Calculated properties

Task: estimate the r²SCAN result for Nb2VSn (P42/mmc, No. 131).
Answer: net magnetic moment 0.00 μB per formula unit

Q: What does PBEsol give for Sr6Ge3N4 (Ccce, No. 68)?
A: The net magnetic moment is 0.00 μB per formula unit.

Q: What does r²SCAN give for MnNi7O12 (Im-3) (remark: another spin order may be lower)?
A: The net magnetic moment is 11.0 μB per formula unit.

Task: estimate the optB86b-vdW result for iron chromite (Fd-3m, No. 227).
Answer: net magnetic moment 1.00 μB per formula unit

Task: estimate the optB88-vdW result for Zr3VN (Cmcm, No. 63) (remark: another spin order may be lower).
Answer: net magnetic moment 2.12 μB per formula unit

Q: What does r²SCAN give for potassium ditungstate (P21/c, No. 14)?
A: The net magnetic moment is 0.00 μB per formula unit.

Q: What does r²SCAN give for Nd2Ni2In (Immm, No. 71) (remark: 4f moments left out)?
A: The net magnetic moment is 0.00 μB per formula unit.

Q: What does r2SCAN+rVV10 give for RhZrTe4 (P2/c, No. 13)?
A: The net magnetic moment is 0.00 μB per formula unit.

Task: estimate the r²SCAN result for RbCuCoS2 (I-4m2, No. 119).
Answer: net magnetic moment 0.00 μB per formula unit

Task: estimate the r²SCAN result for BiGaTeO6 (P312, No. 149).
Answer: net magnetic moment 0.00 μB per formula unit

Task: estimate the r2SCAN+rVV10 result for C4H4Br2CuN8O6 (P21/c, No. 14).
Answer: net magnetic moment 1.0 μB per formula unit

Q: What does r²SCAN give for HgAs2 (P41212)?
A: The net magnetic moment is 0.00 μB per formula unit.

Task: estimate the mBEEF result for TaNiCo4 (F-43m, No. 216) (remark: another spin order may be lower).
Answer: net magnetic moment 5.59 μB per formula unit

Task: estimate the PBE result for BaPd3HgS2 (R-3m, No. 166).
Answer: net magnetic moment 0.00 μB per formula unit

Task: estimate the r2SCAN+rVV10 result for SbO(PO4) (P4/n, No. 85).
Answer: net magnetic moment 0.00 μB per formula unit

Q: What does r2SCANh give for Mg2SeS (P-4m2, No. 115)?
A: The net magnetic moment is 0.00 μB per formula unit.

Q: What does r²SCAN give for KSr2RuO5 (Immm)?
A: The net magnetic moment is 0.00 μB per formula unit.

Q: What does PBE give for FeNiSi (Cmcm, No. 63) (remark: not the ground state)?
A: The net magnetic moment is 1.8 μB per formula unit.

Q: What does PBEsol give for magnesium metavanadate (I4/mmm, No. 139)?
A: The net magnetic moment is 0.00 μB per formula unit.

Q: What does LC-ωPBE give for VSi2I6 (C2/m, No. 12) (remark: another spin order may be lower)?
A: The net magnetic moment is 3.00 μB per formula unit.

Q: What does r²SCAN give for Hf5MnCo4 (P4/mmm, No. 123)?
A: The net magnetic moment is 3.21 μB per formula unit.

Task: estimate the r²SCAN result for Li2Pd2Be (Pm, No. 6).
Answer: net magnetic moment 0.00 μB per formula unit

Q: What does r²SCAN give for FePtCu3 (Cm, No. 8) (remark: another spin order may be lower)?
A: The net magnetic moment is 3.12 μB per formula unit.

Q: What does r²SCAN give for Tl2AgAuGe2Te6 (C2/c)?
A: The net magnetic moment is 0.00 μB per formula unit.